DFT results

Crystal	Symmetry	Theory	Remark	E$_{form}$ [eV/atom]
orthorhombic AgAlTe$_{2}$ (silver aluminum telluride)	Amm2	WC	doubtful: it includes the strain energy of another functional's geometry	-0.2